DFT results

We ran r²SCAN+U+rVV10 on TiF4 [P63/m] and found that its theoretical least direct gap is 5.03 eV.
When Ca2Y3In3Te8 [R-3m] is calculated with hybrid DFT (HSE06), the theoretical least direct gap is 0.97 eV.
We ran hybrid DFT (HSE06) on K6PuO6 [R-3] and found that its theoretical least direct gap is 2.77 eV.
We ran hybrid DFT (HSE06) on o-LuFeO3 and found that its theoretical least direct gap is 3.70 eV. Measurements on it find an optical gap of 2.06 eV (orthorhombic perovskite, powder, direct-transition Tauc fit, UV-vis absorbance).
We ran hybrid DFT (HSE06) on Ba3Cr2TaO9 [Ama2] and found that its theoretical least direct gap is 1.25 eV and its theoretical band gap with spin-orbit coupling is 1.01 eV.
We ran DFT (r2SCAN) on UH8C6O6 [P-1] and found that its theoretical least direct gap is 2.95 eV.
When Ag3As11 [Cm] is calculated with hybrid DFT (HSE06), the theoretical least direct gap is 1.19 eV and the theoretical band gap with spin-orbit coupling is 0.77 eV.
When RhTe6Br3 [R-3c] is calculated with hybrid DFT (HSE06), the theoretical least direct gap is 1.90 eV, the theoretical band gap with spin-orbit coupling is 1.37 eV and the theoretical least direct gap with spin-orbit coupling is 1.50 eV.